Calculated properties

crystal; symmetry; theory; computed band gap [eV]
TiTe5; Cmcm; HSE06; 0.0